Computed values

formula & symmetry & method & remark & result \\
\hline
CuAl₃ & P4/mmm, no. 123 & EAM (force field) & - & cell volume V (Z = 1) 62.19 Å³ \\
BaTaN₂ & R-3m, no. 166 & optB88-vdW & - & cell volume V (hexagonal axes) 178.5 Å³; number of formula units Z 3 \\
Ga₄AlP₂As₃ & R3m, no. 160 & PET-OMat-S (machine-learned potential) & - & cell volume V (hexagonal axes) 677.2 Å³; number of formula units Z 3 \\
Ba₃SrCu₂O₆ & C2, no. 5 & DFT (PBEsol) & doubtful: it relaxed to a cell whose proportions differ from the given one's by over 8% & cell volume V (24 atoms) 384.7 Å³ \\
Sr₂AuP & Cmcm, no. 63 & DFT (LDA) & - & cell volume V 457.5 Å³; number of formula units Z 4 \\
InScB₂N₄ & I-42m, no. 121 & BEEF-vdW & - & cell volume V 159.1 Å³; number of formula units Z 2 \\
Sr₃AlO & Pm-3m, no. 221 & hybrid DFT (HSE06) & - & cell volume V 138.4 Å³; number of atoms in the cell 5; volume per atom 27.68 Å³ \\
Sr₄SSe₃ & R-3m, no. 166 & DFT (PBEsol) & - & cell volume V (hexagonal axes, 24 atoms) 694.1 Å³ \\
HfTiZn & P4/nmm & optB88-vdW & - & cell volume V 108.1 Å³; number of formula units Z 2 \\
BiBO₃ & P6₃, no. 173 & DFT (r2SCAN) & - & cell volume V (Z = 2) 131.7 Å³; volume per atom 13.17 Å³ \\
BaSrBi₂S₅ & Cm, no. 8 & DFT (r2SCAN) & - & cell volume V (18 atoms) 531.5 Å³; volume per atom 29.53 Å³ \\
NaLaHf₂O₆ & Amm2, no. 38 & MACE-MPA-0 (machine-learned potential) & - & cell volume V (Z = 2) 278.9 Å³; volume per atom 13.95 Å³ \\
Ba2HfSnO6 & Fm-3m & DFT (PBEsol) & - & cell volume V (40 atoms) 566.8 Å³ \\
Cu₃MoAs₂ & P-4m2, no. 115 & DFT (LDA) & - & cell volume V 84.17 Å³; number of atoms in the cell 6 \\
Ge₂Sb₂Te₅ & Cm, no. 8 & PET-MAD-S 1.6 (machine-learned potential) & - & cell volume V (18 atoms) 573.7 Å³ \\
YAcSb₂Te₂ & P4mm, no. 99 & r2SCAN+rVV10 & - & cell volume V 185.0 Å³; number of atoms in the cell 6 \\